Calculated properties

1. trigonal N3 Rb1 Ti2 (space group P-3m1, trigonal): QSGW with the vertex band gap by QSGW with the vertex 1.91 eV, least direct gap by QSGW with the vertex 2.42 eV
2. rhombohedral N2 Sn1 Sr1 (space group R-3m, rhombohedral): QSGW with the vertex band gap by QSGW with the vertex 2.53 eV, least direct gap by QSGW with the vertex 2.53 eV
3. tetragonal Li1 Rb2 Sb2 Y1 (space group P-4m2, tetragonal): QSGW with the vertex band gap by QSGW with the vertex 2.45 eV, least direct gap by QSGW with the vertex 2.81 eV
4. hexagonal Cs1 La1 O2 (space group P6_3/mmc, hexagonal): QSGW with the vertex band gap by QSGW with the vertex 5.83 eV, least direct gap by QSGW with the vertex 5.86 eV